Calculated properties

Crystal & Space group & Functional & Volume of the conventional unit cell (4 atoms) [Å³] & Volume per atom [Å³] \\
\hline
CdAu$_2$Al & P4/mmm & r2SCAN+SOC & 70.16 & 17.54 \\